crystal & space group & theory & bulk modulus [GPa] \\
\hline
BaCoGe2 & Cmcm & DFT (r2SCAN) & 57 \\